DFT results

Mg4CdS5 (space group I4/m) was studied in r²SCAN, quasi-harmonic to first order, at constant pressure, with the electrons' part, if any, where its heat capacity at constant pressure at 300 K (r2SCAN) equals 234 J/(mol K).
Within r²SCAN+rVV10, quasi-harmonic to first order, at constant pressure, with the electrons' part, if any, IrSb2 (space group P2_1/c, #14) is found to have a heat capacity at constant pressure at 300 K (r2SCAN) of 71.7 J/(mol K).
AlZr4C2 (space group Cmcm, #63) was studied in r²SCAN, quasi-harmonic to first order, at constant pressure, with the electrons' part, if any, where its heat capacity at constant pressure at 300 K (r2SCAN) equals 150.5 J/(mol K).
Within r²SCAN, quasi-harmonic to first order, at constant pressure, with the electrons' part, if any, ScYSrTe4 (space group P2/m, #10) is found to have a heat capacity at constant pressure at 300 K (r2SCAN) of 172.2 J/(mol K).